Calculated properties

crystal	space group	case	method	remark	result
niobium diantimonide (NbSb2)	C2/m	p-type conduction	r²SCAN+SOC	The undoped crystal's own electrons and holes change the coefficient by 10 μV/K or more up to 10²⁰ per cm³ at 300 K, up to 10²¹ at 600 K and up to 10²¹ at 900 K, and the second set's often at heavier doping and lower temperature too. Those values, of which some even have their sign reversed, hang on the overlap, and on giving electrons and holes the same relaxation time. HSE06 gives these bands no gap	highest power factor over relaxation time (300 K) 3.7 ×10¹⁰ W/(m K² s); highest power factor over relaxation time (600 K) 11 ×10¹⁰ W/(m K² s); highest power factor over relaxation time (900 K) 15 ×10¹⁰ W/(m K² s)
LaIr3Cu2	P6/mmm	-	r2SCAN	-	formation energy -0.38 eV/atom
Mg3In2Sn2	C2/m	-	r2SCAN	-	states at Fermi level with spin-orbit coupling 0.32 per eV per atom
Ca2NiAu3Ga4	P-4m2	-	r2SCAN	-	interband ε2 (0.5 eV) 86; interband ε2 (0.75 eV) 67; interband ε2 (1 eV) 36; interband ε2 (1.25 eV) 22; interband ε2 (1.5 eV) 19; interband ε2 (2 eV) 14
Pm3OSF5	Pm	-	r2SCAN	-	volume 15.2 Å³/atom
Ge4Se3S	P-1	Se monovacancy (V_Se), Wyck. 2i, x/a = 0.3, y/b = 0.3, z/c = 0.35	r²SCAN+rVV10 with HSE06 band edges	further charges may be stable	transition level above valence band (+2/0) 0.46 eV; transition level below conduction band (+2/0) 0.99 eV; transition level above valence band (0/-1) 0.81 eV; transition level below conduction band (0/-1) 0.64 eV; transition level above valence band (-1/-2) 0.90 eV; transition level below conduction band (-1/-2) 0.56 eV
RbSrIrCl6	P312	-	r²SCAN+rVV10	-	quadrupole coupling size (Sr) 34.8 MHz; highest NQR line (Sr) 5.80 MHz; field gradient Vzz (Cl) 19.0 ×10²¹ V/m²; field gradient's asymmetry (Cl) 0.21; quadrupole coupling size (Cl) 37.5 MHz; highest NQR line (Cl) 18.9 MHz
(NH4)2SeBr6	Fm-3m	-	r²SCAN+rVV10 shifted to the HSE06 gap	-	direct absorption at 589 nm 0.00 per μm; efficiency of an ideal solar cell 0.5 μm thick by direct absorption 9.0 %
CeEu3O6	R-3	-	r2SCAN	-	site moments (Eu) 6.18 μB
SrZn2Ga	R-3m	-	HISS	-	transverse speed of sound in a polycrystal 2.126 km/s; elastic Debye temperature 246.2 K
Na2P3	Fmmm	-	HSE06	-	theoretical least direct gap 0.90 eV; theoretical band gap with spin-orbit coupling 0.64 eV
Cs3AcSb2O6	P-3m1	-	r²SCAN+rVV10	-	field gradient Vzz (Ac) -3.69 ×10²¹ V/m²; field gradient's asymmetry (Ac) 0.00; field gradient Vzz (Sb) -29.7 ×10²¹ V/m²; field gradient's asymmetry (Sb) 0.00; quadrupole coupling size (Sb) 390 MHz; highest NQR line (Sb) 117 MHz
ZnSnP14	Pnma	-	HSE06	-	undoped carriers of each sign (900 K) 3.8e+15 per cm³
La4S2Br3	P-3m1	-	r²SCAN+rVV10	-	theoretical band gap 0.00 eV
CaY2Sn9	P4/mmm	-	r2SCAN	-	formation energy -0.39 eV/atom
Rb2Cu2ThSe4	C2/m	-	HSE06	-	theoretical band gap 1.60 eV